First-principles data

crystal  symmetry  case  method  remark  result  experiment
Cr5Si3  I4/mcm  -  r2SCAN  -  bulk modulus 140 GPa  -
cubic RhSbSe  No. 198  I-on-Se substitution  r2SCAN with HSE06 band edges  further charges may be stable  (1+/0) defect level above the top of the valence band 1.14 eV; donor ionization energy (1+/0) 0.05 eV  -
Zr3Zn3C  Fd-3m  -  r2SCAN  -  reflectivity (450 nm) 42 %; reflectivity (550 nm) 49 %; reflectivity (633 nm) 52 %; reflectivity (650 nm) 52 %  -
cubic Cr-Co-Sn compound CrCo2Sn  No. 225  using the CrRh2Sn cell parameters  PBEsol  -  total magnetic moment per atom 1.0 μ_B/atom  -
Zr3C2Bi  P63/mmc  -  r2SCAN  -  total magnetic moment per atom 0.0 μ_B/atom  -
RbTbS2(10-14)/CaMg2As2(10-11)  -  -  r2SCAN+rVV10  -  work of separation W_sep 0.746 J/m²; d_min (film–substrate) 2.45 Å; interface dipole potential step ΔV -0.510 eV  -
AgZn2F6  C2/m  -  r2SCAN  -  m_e* 4.40 m_0  -
tetragonal lutetium tungsten oxide (LuWO4)  No. 88  -  r2SCAN+U  -  W-projected spin moment magnitude from a calculation with spin-orbit coupling 0.37 μ_B  -
rhombohedral lead tin telluride (PbSnTe2)  No. 160  [1-100] axis strained by +2.4%, remaining dimensions unchanged  LDA  -  strain-induced change in total energy 3.491 meV per atom; longitudinal stress in uniaxial tension (+) or compression (−) 1.417 GPa  -
tetragonal Y-Cu-In compound Y2CuIn  No. 123  -  r2SCAN  -  interband part of Im ε(ω) at a photon energy of 0.5 eV 24; interband part of Im ε(ω) at a photon energy of 0.75 eV 16; interband part of Im ε(ω) at a photon energy of 1 eV 16; interband part of Im ε(ω) at a photon energy of 1.25 eV 21; interband part of Im ε(ω) at a photon energy of 1.5 eV 21; interband part of Im ε(ω) at a photon energy of 2 eV 17  -
LiOsO3  R-3c  -  HSE06  -  calculated minimum direct band gap 2.00 eV  -
Pb(OH)Cl  Pnma  -  r2SCAN shifted to the HSE06 gap+SOC  -  index of refraction along a at a wavelength of 589 nm 2.12; n_b(589 nm) 2.18; RI at 589 nm (along c) 2.19  -
NiAsO2  R-3m  -  r2SCAN  -  mean Ni spin moment together with the spin it induces in its surroundings 1.71 μ_B  -
triclinic C12H19N3O2  No. 2  -  r2SCAN+rVV10  -  elastic constant C11 22.7 GPa; elastic constant C12 5.1 GPa; elastic constant C13 6.3 GPa; elastic constant C22 27.5 GPa; elastic constant C23 9.4 GPa; elastic constant C33 26.8 GPa  -
Hf2ZrTiO8  Cmm2  -  PBEsol  -  lowest Γ-point phonon frequency excluding acoustic modes (imaginary reported as negative) 73.22 cm^-1; relative permittivity ε_r (electronic contribution, averaged over directions) 5.561; orientationally averaged refractive index in the long-wavelength limit 2.358  -
tetragonal Nb-V-Mn compound Nb5VMn4  No. 123  -  r2SCAN  -  rigidity modulus 92.7 GPa; Young's modulus E 243 GPa; lateral contraction ratio ν 0.31; D_calc 8.40 g cm⁻³; bulk modulus (K) 212 GPa; universal anisotropy index A^U 0.53  -
orthorhombic calcium bismuth oxide (CaBi2O4)  No. 55  -  r2SCAN+rVV10  -  calculated minimum direct band gap 2.50 eV  -
tetragonal barium iridium zinc nitride (Ba2IrZnN)  No. 123  uniaxial strain ∥ [110]: -2%  r2SCAN  -  lowest Γ-point phonon frequency excluding acoustic modes (imaginary reported as negative) 23.35 cm^-1  -
Ti5MnFe6  Immm  -  r2SCAN  -  partial DOS of Ti 3d states at E_F per eV and Ti atom 0.42; partial DOS of Mn 3d states at E_F per eV and Mn atom 0.89; partial DOS of Fe 3d states at E_F per eV and Fe atom 0.94  -
B2 MnPd  Pm-3m  +5.4% shear strain between [110] and [001]  rVV10  not the ground state  density of states within about 0.2 eV of the Fermi energy 0.605 states/eV per atom; spin polarization near the Fermi level -55.16 %; maximum spin magnetic moment on a single atom 3.888 μ_B; strain-induced change in total energy 11.09 meV per atom; shear stress τ 4.216 GPa  unstrained MnPd (P4/mmm): ordered moment 4.4 μB (for Mn, neutron diffraction)
triclinic zinc fluoride (ZnF6)  No. 2  -  r2SCAN+rVV10  -  rigidity modulus 10.4 GPa; Young's modulus E 27.5 GPa; lateral contraction ratio ν 0.32; D_calc 3.40 g cm⁻³; bulk modulus (K) 19.6 GPa; universal anisotropy index A^U 5.6  -
rhombohedral BaCa6O17As4  No. 166  -  r2SCAN  -  elastic constant C11 154 GPa; elastic constant C12 86.5 GPa; elastic constant C13 53.4 GPa; elastic constant C33 137 GPa; elastic constant C44 41.7 GPa; elastic constant C14 -6.8 GPa  -
orthorhombic sodium copper niobium sulfide (NaCu2NbS4)  No. 40  -  r2SCAN+SOC  -  thermopower S (undoped, T = 900 K) 53 uV/K  -
cubic ordered Nb3Te0.5S0.5  No. 200  periodic 1/1 multilayer  r2SCAN+SOC  -  density of states within about 0.4 eV of the Fermi energy 0.529 states/eV per atom  -
monoclinic gallium aluminum nitride (GaAl2N3)  No. 9  N on the Al site, at (0.5, 0.08, 0.5), Wyckoff 4a  HSE06  further charges may be stable  (2+/1+) defect level above the top of the valence band 1.28 eV; (2+/1+) defect level below the bottom of the conduction band 3.28 eV; (1+/0) defect level above the top of the valence band 2.52 eV; donor ionization energy (1+/0) 2.05 eV; acceptor ionization energy (0/1-) 2.55 eV; (0/1-) defect level below the bottom of the conduction band 2.01 eV  -
triclinic C16H20FeLiN  No. 2  -  HSE06  -  calculated minimum direct band gap 4.72 eV; calculated band gap in the presence of spin-orbit coupling 4.71 eV  -
trigonal Ti-Ta-In compound Ti3TaIn2  No. 164  -  r2SCAN  -  Ta-site V_zz -3.39 ×10²¹ V/m²; (V_xx − V_yy)/V_zz at the Ta site 0.00; size of the Ta NMR quadrupolar coupling C_Q 260 MHz; highest pure quadrupole resonance frequency of tantalum 55.6 MHz; In-site V_zz 2.07 ×10²¹ V/m²; (V_xx − V_yy)/V_zz at the In site 0.00  -
orthorhombic thallium phosphide (TlP5)  No. 26  -  HSE06+SOC  -  undoped electrical conductivity over relaxation time along the a axis at 900 K 0.00027 ×10¹⁸ per Ω m s; intrinsic σ/τ along b at 900 K 0.00026 ×10¹⁸ per Ω m s; ratio of c-axis electrical conductivity to relaxation time at 900 K without doping 0.00028 ×10¹⁸ per Ω m s  -
orthorhombic BaB4S7  No. 31  -  r2SCAN  -  elastic constant C11 121 GPa; elastic constant C12 44.9 GPa; elastic constant C13 32.1 GPa; elastic constant C22 152 GPa; elastic constant C23 21.7 GPa; elastic constant C33 159 GPa  -
monoclinic C23H38N2O  No. 5  -  r2SCAN+rVV10  -  average atomic basin volume of carbon from Bader analysis 7.8 Å³; average atomic basin volume of hydrogen from Bader analysis 6.8 Å³; average atomic basin volume of oxygen from Bader analysis 18.8 Å³; average atomic basin volume of nitrogen from Bader analysis 11.2 Å³  -
hexagonal TiSiC2  No. 186  [0001]–[11-20] shear strain: +3.6%  PBEsol  -  lowest Γ-point phonon frequency excluding acoustic modes (imaginary reported as negative) 100.0 cm^-1  -
tetragonal cesium potassium erbium fluoride (Cs2KErF6)  No. 87  -  r2SCAN  -  m_e* 0.48 m_0  -